Simulation summary

At the r2SCAN+rVV10 with HSE06 band edges level, a substitutional Mg impurity at the In site in CuPt-ordered In$_2$AsP (3a position (0, 0, 0.5), optimal growth conditions for forming this defect) shows a formation energy with Fermi level at valence band top (charge 0) of 0.92 eV and a formation energy with Fermi level at valence band top (charge -1) of 0.94 eV.
According to r2SCAN+U, orthorhombic Ba$_4$Mn$_2$O$_7$ [Cmce] (evaluated at temperature T = 300 K) has a cubic forces at classical thermal displacements percent of harmonic of 16, a four phonon percent of heat carrying phonons scattering of 4 and a tunnelling percent of conductivity of 7.
According to r2SCAN with HSE06 band edges, an O vacancy in monoclinic yttrium pentaphosphate (YP$_5$O$_{14}$) [C2/c] (Wyckoff position 8f (0.08, 0.07, 0.09), at the chemical potential limit most favorable to the defect) (remark: further charges may be stable) has a formation energy with Fermi level at valence band top (charge +1) of -1.41 eV.
At the DFT (r2SCAN) level, the tetragonal Sc$_5$GeS$_4$(001) surface [I4/m] shows a work function of 3.1 eV.
According to DFT (r2SCAN), tetragonal Ag$_2$CrSi [P4mm] has a theoretical band gap of 0.0 eV.
According to r2SCAN with HSE06 band edges, the NiGa/BeTe (001) metal-semiconductor junction (remark: this method failed a lab check: a barrier's change between two contacts on one III–V crystal; this method failed a lab check: a barrier's change between two nitrides or other such compounds on Si or Ge) has an electron barrier of 1.57 eV and a hole barrier of 0.84 eV.
According to DFT (r2SCAN), trigonal ScHfCS [P$\bar{3}$m1] has a states at the Fermi level of 0.22 per eV per atom.
According to dielectric-dependent PBE0, an a-MgO gate dielectric on 4H-SiC (remark: a learned potential made the glass) has a theoretical insulator gap of 5.660 eV.